{"compound": "CuZnAs", "space_group": "P63mc, no. 186", "method": "DFT-r2SCAN", "conventional cell volume (Z = 2) [Å³]": 106.7}
{"compound": "EuPd2Sb2", "space_group": "P4/nmm, no. 129", "method": "PBE+U", "conventional cell volume [Å³]": 236.9, "number of formula units Z": 2}
{"compound": "CsI2F", "space_group": "P4/mmm", "method": "r2SCAN+rVV10", "conventional cell volume [Å³]": 148.3, "number of atoms in the cell": 4}
{"compound": "PbGe4Te5", "space_group": "R3m, no. 160", "method": "r2SCAN+rVV10", "conventional cell volume (hexagonal axes, 30 atoms) [Å³]": 854.1}
{"compound": "Sr3Ga4", "space_group": "Immm, no. 71", "method": "r2SCAN+SOC", "conventional cell volume (14 atoms) [Å³]": 403.6}
{"compound": "YSBr", "space_group": "Pmmn", "method": "r2SCAN+D4", "conventional cell volume [Å³]": 178.3, "number of formula units Z": 2}
{"compound": "K3IrBr6", "space_group": "P21/c, no. 14", "method": "r2SCAN+rVV10", "conventional cell volume (20 atoms) [Å³]": 624.6}
{"compound": "Ir3InB", "space_group": "Pm-3m, no. 221", "method": "DFT-r2SCAN", "conventional cell volume (5 atoms) [Å³]": 70.95, "volume per atom [Å³]": 14.19}